crystal	space group	functional	result
strontium zinc tungstate	I4/m, No. 87	r²SCAN	cell volume 249.6 Å³; number of atoms in the cell 20; volume per atom 12.48 Å³
Al7Ag4	C2/m, No. 12	GGA-PBEsol	cell volume (22 atoms) 356.6 Å³; volume per atom 16.21 Å³
IrNaS	P213, No. 198	r²SCAN	cell volume 231.8 Å³; number of atoms in the cell 12
Fe2GeO5	Pmc21, No. 26	HSE06	cell volume (Z = 4) 457.6 Å³
Y2Ag2SeS3	Cm	r²SCAN	cell volume 361.0 Å³; number of atoms in the cell 16
RbAlF4	P4/mbm	r²SCAN	cell volume (Z = 2) 164.3 Å³
Ga3Al3As4Sb2	P3m1	SCAN+rVV10	cell volume 297.3 Å³; number of atoms in the cell 12; volume per atom 24.78 Å³
BiVO8Se2	P21/c, No. 14	r²SCAN	cell volume (Z = 8) 1332 Å³; volume per atom 13.87 Å³